Task: estimate the r²SCAN result for Pt₂Ge (P6₃/mmc).
Answer: total magnetic moment 0.00 μB per formula unit